Simulation summary

We ran r2SCAN on MgZnO2 (Pna21) and found that its unit cell volume is 189.1 Å³ and its number of formula units Z is 4.

When H12CuGeN2O6 (P-1) is calculated with r²SCAN+D3(BJ), the volume of the conventional unit cell (Z = 1) is 152.6 Å³.

We ran PET-OMat-S (machine-learned potential) on CeB6 (Pm-3m) and found that its volume of the conventional unit cell (Z = 1) is 69.96 Å³.

We ran r2SCAN on KWSbO6 (F-43m) and found that its conventional cell volume (Z = 4) is 466.2 Å³.

We ran r²SCAN+U on Ru2Ba3O9 (C2/c) and found that its cell volume V is 810.3 Å³ and its number of atoms in the cell is 56.

When Sc5Ag4Cd (P4/mmm) is calculated with MACE-MPA-0 (machine-learned potential), the cell volume V (10 atoms) is 208.0 Å³ and the volume per atom is 20.80 Å³.

We ran rVV10 on HgVBr4 (C2/m) (remark: not the ground state) and found that its volume of the conventional unit cell (12 atoms) is 338.8 Å³.

We ran rev-vdW-DF2 on Ti3Br2Cl4 (P3m1) and found that its volume of the unit cell (9 atoms) is 186.3 Å³.

We ran r²SCAN+rVV10 on Cd7MgTe8 (F-43m) and found that its cell volume V is 2204 Å³ and its number of atoms in the cell is 64.

When TiCu2Au (F-43m) is calculated with rVV10, the unit-cell volume (Z = 4) is 239.6 Å³ and the volume per atom is 14.98 Å³.

We ran PBEsol on AlTa5Sb2 (I4/mcm) and found that its volume of the conventional unit cell (Z = 4) is 570.9 Å³.

When Al2Co15La2 (R-3m) is calculated with r2SCAN, the cell volume (hexagonal axes, 57 atoms) is 763.8 Å³.

We ran PBEsol on WTeO6 (Cmmm) and found that its unit cell volume is 708.8 Å³ and its number of formula units Z is 6.

When AuPbBi (P3m1) is calculated with OFR2, the cell volume V (Z = 1) is 84.45 Å³ and the volume per atom is 28.15 Å³.

When Ru3Ta (Fm-3m) is calculated with r2SCAN, the unit cell volume is 242.6 Å³, the number of atoms in the cell is 16 and the volume per atom is 15.16 Å³.

We ran r2SCAN on RhY4SeS2 (P2/m) and found that its unit-cell volume (Z = 1) is 181.7 Å³ and its volume per atom is 22.71 Å³.